DFT results

orthorhombic Ag5AuSn2 (Amm2) was studied in PBEsol, where its conventional cell volume equals 291.5 Å³ and its number of atoms in the cell equals 16.